Computed values

NiGaAtO$_{6}$ (P$\bar{3}$1c, trigonal)
functional: r2SCAN+U
electron effective mass in the ab plane: 0.33 m₀
effective mass of electrons along the crystallographic c axis: 0.37 m₀

LiBaSF (P4/nmm, tetragonal)
functional: r²SCAN
electron effective mass in the ab plane: 0.78 m₀
effective mass of electrons along the crystallographic c axis: 0.84 m₀

LuMoO$_{4}$Cl (P$\bar{1}$, triclinic)
functional: r²SCAN
electron effective mass along a direction 18° from [1$\bar{1}$$\bar{1}$]: 1.4 m₀
electron effective mass along a direction 18° from [1$\bar{1}$1]: 2.2 m₀
electron effective mass along a direction 21° from [11$\bar{1}$]: 2.7 m₀

C6H5FN2O (P21/c)
functional: r2SCAN+rVV10
electron effective mass along a direction 15° from [001]: 2.2 m₀
effective electron mass at 15° to the a* axis: 7.0 m₀
m$_{e}$*[010]: 14 m₀

Rb$_{2}$OsBr$_{6}$ (I4/mmm, tetragonal)
functional: r2SCAN+rVV10
electron effective mass in the ab plane: 8.6 m₀
effective mass of electrons along the crystallographic c axis: 4.2 m₀

HgIn2Se3S (P1)
functional: r2SCAN+rVV10
m$_{e}$* (20° from [100]): 0.12 m₀
electron effective mass along a direction 13° from [011]: 0.13 m₀
electron effective mass along a direction 16° from [11$\bar{1}$]: 0.18 m₀

Fe7(AsO4)6 (P-1)
functional: r2SCAN+U
effective mass of electrons along the crystallographic c axis: 30 m₀

AlS (Pnnm, orthorhombic)
functional: r²SCAN
effective mass of electrons along the crystallographic c axis: 0.70 m₀
electron effective mass along the a axis: 1.8 m₀
m$_{e}$*[010]: 4.0 m₀

Na$_{2}$CuMnF$_{8}$ (C2/m, monoclinic)
functional: r2SCAN+U
electron effective mass along a direction 9° from [001]: 5.2 m₀
m$_{e}$*[010]: 26 m₀
effective electron mass at 9° to the a* axis: 26 m₀

La$_{3}$PuO$_{4}$Cl$_{4}$ (Pmm2, orthorhombic)
functional: r²SCAN
electron effective mass along the a axis: 5.1 m₀
m$_{e}$*[010]: 17 m₀
effective mass of electrons along the crystallographic c axis: 40 m₀

Li$_{2}$YAsO (P4/mmm, tetragonal)
functional: r²SCAN
electron effective mass in the ab plane: 0.053 m₀
effective mass of electrons along the crystallographic c axis: 10 m₀

cupromolybdite (Cu$_{3}$Mo$_{2}$O$_{9}$)
functional: r²SCAN
effective mass of electrons along the crystallographic c axis: 16 m₀
electron effective mass along the a axis: 35 m₀

La(SeO3)F (P21/c)
functional: r²SCAN
m$_{e}$*[010]: 3.9 m₀
electron effective mass along a direction 7° from [001]: 45 m₀

C$_{8}$H$_{2}$Ag$_{5}$N$_{5}$O$_{9}$ (P$\bar{1}$, triclinic)
functional: r2SCAN+rVV10
electron effective mass along a direction 8° from [01$\bar{1}$]: 0.67 m₀
conduction-band effective mass along the [011] axis: 2.5 m₀

Na2CdF4 (Pbam)
functional: r²SCAN
effective mass of electrons along the crystallographic c axis: 0.53 m₀
m$_{e}$*[010]: 0.57 m₀
electron effective mass along the a axis: 0.60 m₀

K$_{3}$Ir$_{2}$O$_{6}$ (R$\bar{3}$, rhombohedral)
functional: r²SCAN
effective mass of electrons along the crystallographic c axis: 1.0 m₀

Cs$_{2}$Pd$_{3}$Te$_{4}$ (Fmmm, orthorhombic)
functional: r2SCAN+rVV10
electron effective mass along the a axis: 0.46 m₀
effective mass of electrons along the crystallographic c axis: 0.80 m₀
m$_{e}$*[010]: 1.2 m₀

Y$_{3}$Mg$_{2}$CrS$_{8}$ (R$\bar{3}$m, rhombohedral)
functional: r²SCAN
electron effective mass in the ab plane: 1.1 m₀
effective mass of electrons along the crystallographic c axis: 0.89 m₀

Pb(SH)$_{2}$ (Pm, monoclinic)
functional: r²SCAN
m$_{e}$*[010]: 0.18 m₀
electron effective mass along the a axis: 0.21 m₀
electron effective mass perpendicular to the ab plane: 0.76 m₀

C$_{3}$H$_{12}$B$_{5}$NO$_{10}$ (P$\bar{1}$, triclinic)
functional: r2SCAN+rVV10
electron effective mass along a direction 13° from [1$\bar{1}$1]: 0.77 m₀
electron effective mass along a direction 4° from [11$\bar{1}$]: 0.98 m₀
electron effective mass along a direction 8° from [011]: 1.2 m₀

Na$_{2}$YIO$_{6}$ (P2$_{1}$/c, monoclinic)
functional: r²SCAN
electron effective mass perpendicular to the ab plane: 0.69 m₀
m$_{e}$*[010]: 0.75 m₀
electron effective mass along the a axis: 0.83 m₀

CsAmCl6 (R-3m)
functional: r2SCAN+rVV10
electron effective mass in the ab plane: 3.4 m₀
effective mass of electrons along the crystallographic c axis: 1.6 m₀

KNp(AsO$_{4}$)$_{2}$ (C2/m, monoclinic)
functional: r²SCAN
m$_{e}$*[010]: 2.2 m₀
effective electron mass at 18° to the a* axis: 15 m₀

CsPuSeS (R3m, rhombohedral)
functional: r2SCAN+rVV10
electron effective mass in the ab plane: 7.4 m₀

LiTaSiO$_{5}$ (P2$_{1}$/c, monoclinic)
functional: r²SCAN
electron effective mass along a direction 3° from [001]: 0.70 m₀
effective electron mass at 3° to the a* axis: 1.6 m₀
m$_{e}$*[010]: 22 m₀

LiPmTe$_{2}$ (R$\bar{3}$m, rhombohedral)
functional: r2SCAN+rVV10
electron effective mass in the ab plane: 0.36 m₀
effective mass of electrons along the crystallographic c axis: 0.44 m₀

ThTa4O12 (I4/mmm)
functional: r²SCAN
electron effective mass in the ab plane: 0.48 m₀
effective mass of electrons along the crystallographic c axis: 0.63 m₀

CaAg$_{5}$SbO$_{6}$ (P$\bar{3}$1c, trigonal)
functional: r²SCAN
electron effective mass in the ab plane: 0.49 m₀
effective mass of electrons along the crystallographic c axis: 0.34 m₀

AlLa3S7Zn (P6_3)
functional: r²SCAN
electron effective mass in the ab plane: 0.91 m₀
effective mass of electrons along the crystallographic c axis: 3.0 m₀

Sr$_{6}$CoRu$_{2}$O$_{12}$ (C2/m, monoclinic)
functional: r2SCAN+U
m$_{e}$*[010]: 17 m₀

Sc$_{2}$TiS$_{4}$ (C2/m, monoclinic)
functional: r²SCAN
electron effective mass along a direction 17° from [10$\bar{1}$]: 1.3 m₀
m$_{e}$*[010]: 1.9 m₀
effective electron mass at 25° to the a* axis: 2.0 m₀

Cs$_{3}$PO$_{4}$ (Pnma, orthorhombic)
functional: r²SCAN
m$_{e}$*[010]: 0.55 m₀
electron effective mass along the a axis: 0.63 m₀
effective mass of electrons along the crystallographic c axis: 0.67 m₀